Computed values

Formula, Symmetry, Method, Remark, Result
HgAl8, I4/mmm, SG4, doubtful, density of states within about 0.2 eV of the Fermi level 0.326 states/eV per atom
Co3(C2O4)(SeO3)2, C2/m, r2SCAN+U, -, bulk modulus 73 GPa